When ScHf3Zr4N8 (space group R-3m) is calculated with r²SCAN, the enthalpy of formation is -1.97 eV per atom.
We ran r2SCAN+U on GaVO4 (space group Cmcm) and found that its enthalpy of formation is -2.26 eV per atom.
We ran r²SCAN on PtSn3O8 (space group P2/m) and found that its enthalpy of formation is -1.54 eV per atom.
When LuAlO3 (space group R3c) is calculated with r2SCAN+D3(BJ)-ATM, the enthalpy of formation is -3.60 eV per atom.
When Ti6Ga2C (space group P4/mmm) is calculated with LDA (remark: doubtful: it includes the strain energy of another functional's geometry), the enthalpy of formation is -0.51 eV per atom.
We ran r²SCAN on Ba2LaTeO6 (space group I4/m) and found that its enthalpy of formation is -2.57 eV per atom.
We ran BEEF-vdW on CoTi2O4 (space group Fd-3m) (remark: doubtful) and found that its enthalpy of formation is -2.36 eV per atom.
When ZrWN2 (space group Pnma) is calculated with r²SCAN, the enthalpy of formation is -1.19 eV per atom.
When a random solid solution of SnxTi1−xSe2 (x = 0.242) (space group P-3m1) is calculated with r2SCAN+rVV10, the enthalpy of formation is -1.06 eV per atom.
We ran r2SCAN+rVV10 on SbCl2F5 (space group P-1) and found that its enthalpy of formation is -1.84 eV per atom.
We ran LDA on Mg2GaBiO6 (space group R3) (remark: doubtful: it includes the strain energy of another functional's geometry) and found that its enthalpy of formation is -2.25 eV per atom.
When Hg2W9O27 (space group Cm) is calculated with HSE06, the enthalpy of formation is -1.98 eV per atom.
When WNiRu2 (space group P4/mmm) is calculated with r²SCAN, the enthalpy of formation is -0.03 eV per atom.
We ran r2SCAN+rVV10 on Hg4SiO4 (space group I41/a) and found that its enthalpy of formation is -1.21 eV per atom.
When Mg2RuPt9 (space group P4/mmm) is calculated with r²SCAN, the enthalpy of formation is -0.42 eV per atom.
We ran r2SCAN+U on KFeAs2O7 (space group P-1) and found that its enthalpy of formation is -1.68 eV per atom.